DFT results

* trigonal Fe$_2$Co (P$\bar{3}$m1, no. 164): SevenNet-l3i5 (machine-learned potential) unit-cell volume (6 atoms) 70.37 Å³
* tetragonal CsRbCa$_2$Sb$_2$ (P4mm, no. 99): LDA unit-cell volume 232.4 Å³, number of formula units Z 1
* InAlSe3S2 (Cc): r2SCAN unit-cell volume (28 atoms) 742.6 Å³
* orthorhombic Al$_3$OF$_7$ (Cmcm, no. 63): r2SCAN unit-cell volume 436.5 Å³, number of formula units Z 4, volume per atom 9.920 Å³
* Nb2Re3 (C2/m): HSE06 unit-cell volume (10 atoms) 157.1 Å³
* MnNbS4 (C2/m): r2SCAN+rVV10 unit-cell volume (Z = 2) 232.8 Å³
* rhombohedral Fe$_6$Zn (R$\bar{3}$m, no. 166): r2SCAN unit-cell volume (hexagonal axes) 249.9 Å³, number of atoms in the cell 21
* monoclinic Zn$_4$SSe$_2$Te (Cm, no. 8): r2SCAN unit-cell volume 371.8 Å³, number of formula units Z 2
* zincblende GaAs: LDA unit-cell volume (Z = 4) 177.7 Å³, volume per atom 22.21 Å³
* ReAgF6 (R-3): MACE-MPA-0 (machine-learned potential) unit-cell volume (hexagonal axes) 418.2 Å³, number of formula units Z 3
* rhombohedral Mg$_2$GeO$_4$ (R$\bar{3}$, no. 148): HSE06 unit-cell volume (hexagonal axes) 1683 Å³, number of formula units Z 18
* B3 LiCl: SevenNet-0 (machine-learned potential) unit-cell volume (8 atoms) 168.9 Å³, volume per atom 21.11 Å³
* trigonal Pb$_2$SnHf$_3$O$_9$ (P$\bar{3}$m1, no. 164): r2SCAN+rVV10 unit-cell volume 209.7 Å³, number of formula units Z 1
* hexagonal perovskite Ba$_5$Ta$_4$O$_{15}$: PBEsol unit-cell volume 338.4 Å³, number of atoms in the cell 24
* rhombohedral GaF$_3$ (R$\bar{3}$c, no. 167): vdW-DF-cx unit-cell volume (hexagonal axes, Z = 6) 278.6 Å³
* TiMnFe2Ir2Al2 (I-4): PET-OMat-S (machine-learned potential) unit-cell volume 417.1 Å³, number of atoms in the cell 32
* tetragonal ordered In$_{0.5}$Al$_{0.25}$Ga$_{0.25}$Te (I$\bar{4}$2m, no. 121): MACE-MPA-0 (machine-learned potential) unit-cell volume (16 atoms) 527.2 Å³
* monoclinic SnGeSi$_2$O$_8$ (Pm, no. 6): PBEsol unit-cell volume 111.8 Å³, number of formula units Z 1, volume per atom 9.319 Å³
* Ba2H3I (P-3m1): mBEEF unit-cell volume 149.3 Å³, number of formula units Z 1
* trigonal KAgZrF$_6$ (P312, no. 149): HSE12+SOC unit-cell volume 172.4 Å³, number of atoms in the cell 9
* monoclinic In$_4$AlSb$_3$P$_2$ (Cm, no. 8): r2SCAN unit-cell volume 598.0 Å³, number of formula units Z 2
* Ga2B4N3P3 (P3m1): PBEsol unit-cell volume (Z = 1) 129.9 Å³
* monoclinic Hg$_{12}$Cd$_{11}$VO$_{24}$ (C2/m, no. 12): r2SCANh unit-cell volume (96 atoms) 1537 Å³
* monoclinic LiSrCuO$_2$ (Cm, no. 8): r2SCAN unit-cell volume (150 atoms) 2068 Å³, volume per atom 13.79 Å³